First-principles data

β-TeO₃ by r2SCAN+U -> unit-cell volume (hexagonal axes, Z = 6) 277.0 Å³
NiCoB (Fmmm, No. 69) by DFT (PBEsol) -> unit-cell volume 201.2 Å³, number of atoms in the cell 24, volume per atom 8.384 Å³
NiCu5 (P-3m1) by r2SCAN meta-GGA -> unit-cell volume (6 atoms) 67.38 Å³
C₇H₁₆ClNO₄ (P2₁, No. 4) by r2SCAN+rVV10 -> unit-cell volume (58 atoms) 465.7 Å³, volume per atom 8.030 Å³
Nb2Al (I4/mmm) by HISS -> unit-cell volume (6 atoms) 104.1 Å³
MoNb (Cmm2, No. 35) by r2SCAN meta-GGA -> unit-cell volume (Z = 6) 200.4 Å³
SnH₂F₂ (C2/c, No. 15) by r2SCAN+D3(BJ) (remark: doubtful) -> unit-cell volume (20 atoms) 247.8 Å³
TiNbGe (P6̄2m, No. 189) by MACE-MPA-0 (machine-learned potential) -> unit-cell volume (Z = 3) 146.3 Å³
CaBeO2 (P212121) by r2SCAN meta-GGA -> unit-cell volume (16 atoms) 161.3 Å³
MgTe (F-43m) by HSE06 hybrid DFT -> unit-cell volume 270.0 Å³, number of formula units Z 4
ZnSrBaGe (Amm2, No. 38) by HSE06 hybrid DFT -> unit-cell volume 265.6 Å³, number of formula units Z 2
Al₃Ga₄PAs₆ (R3m, No. 160) by r2SCAN meta-GGA -> unit-cell volume (hexagonal axes, Z = 3) 942.5 Å³
TaRuO₄ (I4₁md, No. 109) by SevenNet-l3i5 (machine-learned potential) -> unit-cell volume (Z = 4) 277.9 Å³, volume per atom 11.58 Å³
ZrHg₃Se₂Br₆ (P2₁/c, No. 14) by HSE06 hybrid DFT -> unit-cell volume (24 atoms) 774.8 Å³
SnKP (P6₃mc, No. 186) by PET-MAD-S 1.6 (machine-learned potential) -> unit-cell volume 177.0 Å³, number of formula units Z 2
RhTi₃ (Pm3̄n, No. 223) by LAK -> unit-cell volume 130.4 Å³, number of atoms in the cell 8